DFT results

formula & space group & system & functional & remark & result & measured \\
\hline
BaBeSi & P6$_{3}$/mmc & (10$\bar{1}$2) surface & r2SCAN+rVV10 & - & surface energy γ 0.8 J/m^2 & - \\
ZrPdB & P$\bar{3}$m1 & - & r2SCAN & - & ρ 8.20 g cm⁻³; E$_{hull}$ (compound itself excluded from the hull) 225 meV per atom; crystal binding energy relative to isolated atoms 6.03 eV atom⁻¹; density of states at the Fermi level 0.34 per eV per atom & - \\
NaFe$_{3}$(SO$_{4}$)$_{2}$(OH)$_{6}$ & C2 & - & r2SCAN+U & - & ΔE$_{f}$ -1.5 eV atom⁻¹ & - \\
Fe$_{5}$Pd$_{6}$Pt & Immm & - & r2SCAN & - & resistivity–mean free path product along the worst axis 14.4 ×10⁻¹⁶ Ω m²; spin polarization P of the electric current 70 % & - \\
aragonite-type praseodymium borate & - & - & r2SCAN & - & electron effective mass m* 1.90 m₀ & - \\
SiGe(110) deposited on Si(110), lattice match 2 & - & - & r2SCAN+rVV10 with dielectric-dependent hybrid r2SCAN band edges & this method missed its lab check & valence band discontinuity ΔE$_{v}$ (positive if higher in SiGe) 0.38 eV; conduction band discontinuity ΔE$_{c}$ (positive if higher in SiGe) 0.28 eV & the interface of Si with Si0.5Ge0.5: valence band offset 240 meV (Si0.5Ge0.5's edge is the higher, film, strained, on Si0.75Ge0.25 buffer, error 60 meV, in situ x-ray photoemission), conduction band offset 165 meV, or 0.165 eV (Si0.5Ge0.5's edge is the higher, film, strained superlattice, on Si0.75Ge0.25 buffer, thermally activated vertical transport) \\
RhZn$_{2}$Ge$_{2}$ & C2/m & - & r2SCAN & - & unscreened Drude plasma energy 4.77 eV; minimum unscreened plasma energy over polarizations 3.32 eV; lowest plasmon frequency 16.92 eV; plasmonic quality factor −ε$_{1}$/ε$_{2}$ at 633 nm 0.09; absorptance averaged over the solar spectrum in the opaque limit 36 %; daylight transmission at 10 nm thickness 18 % & - \\
CuPt-ordered Ga$_{0.5}$Al$_{0.5}$As & - & Mg-on-Ga substitution (MgGa) & r2SCAN with HSE06 band edges & - & acceptor level (0/−1) above E$_{v}$ 0.04 eV; acceptor level (0/−1) below E$_{c}$ 1.67 eV & - \\